DFT results

According to PBEsol+DMFT, TiZn5Sb [P4/mmm] has a Sommerfeld parameter γ of 12.712 mJ/(mol K²).